First-principles data

monoclinic Fe5As in C2/m was studied in DFT (r2SCAN), where its bulk resistivity times mean free path along the axis where the product is largest equals 15.7 ×10⁻¹⁶ Ω m² and its spin polarization of the current equals 71 %.
Within DFT (r2SCAN), orthorhombic La3Rh2Pd2Sn4 in Immm is found to have a bulk resistivity times mean free path along the axis where the product is largest of 37.0 ×10⁻¹⁶ Ω m².
Within DFT (r2SCAN), tetragonal Ag2CuIn in I-4m2 is found to have a bulk resistivity times mean free path along the axis where the product is largest of 8.81 ×10⁻¹⁶ Ω m².
Within DFT (r2SCAN), LaGaN in Cmcm is found to have a bulk resistivity times mean free path along the axis where the product is largest of 127 ×10⁻¹⁶ Ω m².
orthorhombic YCu6Zn6 in Immm was studied in DFT (r2SCAN), where its bulk resistivity times mean free path along the axis where the product is largest equals 14.3 ×10⁻¹⁶ Ω m².
Within DFT (r2SCAN), tetragonal TiNbGe2As2 in P4mm is found to have a bulk resistivity times mean free path along the axis where the product is largest of 59.5 ×10⁻¹⁶ Ω m².
orthorhombic CaAuSi in Pnma was studied in DFT (r2SCAN), where its bulk resistivity times mean free path along the axis where the product is largest equals 27.3 ×10⁻¹⁶ Ω m².
Within DFT (r2SCAN), Sc3PdZn3Ge2 in P-62m is found to have a bulk resistivity times mean free path along the axis where the product is largest of 35.3 ×10⁻¹⁶ Ω m².
Within DFT (r2SCAN), orthorhombic La3Ag2Zn3 in Cmcm is found to have a bulk resistivity times mean free path along the axis where the product is largest of 22.8 ×10⁻¹⁶ Ω m².
Sc4Ti2Ge3C3 in C2/c was studied in DFT (r2SCAN), where its bulk resistivity times mean free path along the axis where the product is largest equals 133 ×10⁻¹⁶ Ω m².
Within DFT (r2SCAN), VPt9Al2 in P4/mmm is found to have a bulk resistivity times mean free path along the axis where the product is largest of 17.0 ×10⁻¹⁶ Ω m² and a spin polarization of the current of 3 %.
tetragonal NdCoIn5 in P4/mmm was studied in DFT (r2SCAN), where its bulk resistivity times mean free path along the axis where the product is largest equals 31.1 ×10⁻¹⁶ Ω m².
tetragonal RhIr2InB in P4/mmm was studied in DFT (r2SCAN), where its bulk resistivity times mean free path along the axis where the product is largest equals 14.2 ×10⁻¹⁶ Ω m².
orthorhombic Ti2Zn2In in Cmmm was studied in DFT (r2SCAN), where its bulk resistivity times mean free path along the axis where the product is largest equals 69.1 ×10⁻¹⁶ Ω m².
Within DFT (r2SCAN), orthorhombic SrPdZn2Si in Imm2 is found to have a bulk resistivity times mean free path along the axis where the product is largest of 17.7 ×10⁻¹⁶ Ω m².
rhombohedral Ba2Pd6InP in R-3m was studied in DFT (r2SCAN), where its bulk resistivity times mean free path along the axis where the product is largest equals 381 ×10⁻¹⁶ Ω m².